{"formula": "MoBO3", "sg": "R-3c", "case": "start: HSE06", "xc": "spin-polarised G0W0 from HSE06 (with r2SCAN+U's spin-orbit coupling added)", "band gap by G0W0 from HSE06 with spin-orbit coupling [eV]": 3.96, "splitting of the conduction edge between the spins by G0W0 from HSE06 with spin-orbit coupling [eV]": 0.00, "margin from the conduction edge up to the lowest empty d level by G0W0 from HSE06 with spin-orbit coupling [eV]": 0.00}
{"formula": "Li2MnO2", "sg": "P-3m1", "case": "start: HSE06", "xc": "spin-polarised G0W0 from HSE06 (with r2SCAN+U's spin-orbit coupling added)", "band gap by G0W0 from HSE06 with spin-orbit coupling [eV]": 5.50, "splitting of the conduction edge between the spins by G0W0 from HSE06 with spin-orbit coupling [eV]": 0.00, "margin from the conduction edge up to the lowest empty d level by G0W0 from HSE06 with spin-orbit coupling [eV]": 1.33}